Calculated properties

When the 99Ru Mössbauer spectrum of Li2RuO4 (P4122) is calculated with r²SCAN, the Ru Mössbauer shift δ (w.r.t. Ru metal) is 0.34 mm/s, the signed quadrupole coupling constant (QCC) of Ru is -0.70 mm/s, the electric field gradient V$_{zz}$ at Ru is -9.06 ×10²¹ V/m² and the η$_Q$(Ru) is 0.46.

We ran r²SCAN on the Mössbauer signal from 99Ru nuclei in tetragonal HgRu$_2$Lu$_3$ (P4/mmm, No. 123) and found that its Ru Mössbauer shift δ (w.r.t. Ru metal) is -0.16 mm/s, its signed quadrupole coupling constant (QCC) of Ru is 0.26 mm/s, its electric field gradient V$_{zz}$ at Ru is 3.33 ×10²¹ V/m² and its η$_Q$(Ru) is 0.00.

When the Mössbauer signal from 99Ru nuclei in trigonal RuNiTeO$_6$ (P-31c, No. 163) is calculated with r²SCAN, the Ru Mössbauer shift δ (w.r.t. Ru metal) is -0.20 mm/s, the signed quadrupole coupling constant (QCC) of Ru is 0.24 mm/s, the electric field gradient V$_{zz}$ at Ru is 3.10 ×10²¹ V/m² and the η$_Q$(Ru) is 0.00.

When the Mössbauer signal from 99Ru nuclei in monoclinic RuZnLaSrO$_6$ (Pc, No. 7) is calculated with r²SCAN, the Ru Mössbauer shift δ (w.r.t. Ru metal) is 0.04 mm/s, the signed quadrupole coupling constant (QCC) of Ru is -0.04 mm/s, the electric field gradient V$_{zz}$ at Ru is -0.49 ×10²¹ V/m² and the η$_Q$(Ru) is 0.40.

When the Mössbauer signal from 99Ru nuclei in tetragonal RuYLa$_2$Ba (P4/mmm, No. 123) is calculated with r²SCAN, the Ru Mössbauer shift δ (w.r.t. Ru metal) is 0.21 mm/s, the signed quadrupole coupling constant (QCC) of Ru is -0.46 mm/s, the electric field gradient V$_{zz}$ at Ru is -5.97 ×10²¹ V/m² and the η$_Q$(Ru) is 0.00.

We ran r²SCAN on the 99Ru Mössbauer spectrum of La3Ru2Zn (P4/mmm) and found that its Ru Mössbauer shift δ (w.r.t. Ru metal) is -0.07 mm/s, its signed quadrupole coupling constant (QCC) of Ru is 0.05 mm/s, its electric field gradient V$_{zz}$ at Ru is 0.71 ×10²¹ V/m² and its η$_Q$(Ru) is 0.00.

When the 99Ru Mössbauer spectrum of NbRuRhAu (Pmmm) is calculated with r²SCAN, the Ru Mössbauer shift δ (w.r.t. Ru metal) is -0.26 mm/s, the signed quadrupole coupling constant (QCC) of Ru is -0.30 mm/s, the electric field gradient V$_{zz}$ at Ru is -3.86 ×10²¹ V/m² and the η$_Q$(Ru) is 0.66.

We ran r²SCAN on the Mössbauer signal from 99Ru nuclei in tetragonal IrRuSr$_2$Si$_2$ (P-4m2, No. 115) and found that its Ru Mössbauer shift δ (w.r.t. Ru metal) is -0.37 mm/s, its signed quadrupole coupling constant (QCC) of Ru is 0.36 mm/s, its electric field gradient V$_{zz}$ at Ru is 4.63 ×10²¹ V/m² and its η$_Q$(Ru) is 0.00.

When the 99Ru Mössbauer spectrum of NdRu2P2 (I4/mmm) is calculated with r²SCAN, the Ru Mössbauer shift δ (w.r.t. Ru metal) is -0.43 mm/s, the signed quadrupole coupling constant (QCC) of Ru is 0.18 mm/s, the electric field gradient V$_{zz}$ at Ru is 2.29 ×10²¹ V/m² and the η$_Q$(Ru) is 0.00.

When the Mössbauer signal from 99Ru nuclei in tetragonal RuAg$_2$F$_6$ (P4/mnc, No. 128) is calculated with r²SCAN, the Ru Mössbauer shift δ (w.r.t. Ru metal) is -0.34 mm/s, the signed quadrupole coupling constant (QCC) of Ru is 1.44 mm/s, the electric field gradient V$_{zz}$ at Ru is 18.6 ×10²¹ V/m² and the η$_Q$(Ru) is 0.00.

When the Mössbauer signal from 99Ru nuclei in tetragonal RuSnSr$_3$O$_7$ (I4mm, No. 107) is calculated with r²SCAN, the Ru Mössbauer shift δ (w.r.t. Ru metal) is -0.33 mm/s, the signed quadrupole coupling constant (QCC) of Ru is -0.36 mm/s, the electric field gradient V$_{zz}$ at Ru is -4.67 ×10²¹ V/m² and the η$_Q$(Ru) is 0.00.

When the Mössbauer signal from 99Ru nuclei in orthorhombic RuCuO$_4$ (Pnc2, No. 30) is calculated with r²SCAN, the Ru Mössbauer shift δ (w.r.t. Ru metal) is 0.13 mm/s, the signed quadrupole coupling constant (QCC) of Ru is -1.05 mm/s, the electric field gradient V$_{zz}$ at Ru is -13.6 ×10²¹ V/m² and the η$_Q$(Ru) is 0.13.

We ran r²SCAN on the Mössbauer signal from 99Ru nuclei in monoclinic PtRuAs$_6$ (C2/m, No. 12) and found that its Ru Mössbauer shift δ (w.r.t. Ru metal) is -0.35 mm/s, its signed quadrupole coupling constant (QCC) of Ru is -0.10 mm/s, its electric field gradient V$_{zz}$ at Ru is -1.33 ×10²¹ V/m² and its η$_Q$(Ru) is 0.53.

We ran r²SCAN on the Mössbauer signal from 99Ru nuclei in rhombohedral RuLa$_2$Ba (R3m, No. 160) and found that its Ru Mössbauer shift δ (w.r.t. Ru metal) is 0.35 mm/s.

When the Mössbauer signal from 99Ru nuclei in monoclinic C$_5$H$_5$Cl$_2$Ru (C2/c, No. 15) is calculated with r2SCAN+rVV10, the Ru Mössbauer shift δ (w.r.t. Ru metal) is -0.61 mm/s, the signed quadrupole coupling constant (QCC) of Ru is 0.62 mm/s, the electric field gradient V$_{zz}$ at Ru is 8.04 ×10²¹ V/m² and the η$_Q$(Ru) is 0.90.

We ran r²SCAN on the 99Ru Mössbauer spectrum of Ta2NbRuPt2 (Pmma) and found that its Ru Mössbauer shift δ (w.r.t. Ru metal) is 0.08 mm/s, its signed quadrupole coupling constant (QCC) of Ru is -0.45 mm/s, its electric field gradient V$_{zz}$ at Ru is -5.80 ×10²¹ V/m² and its η$_Q$(Ru) is 0.14.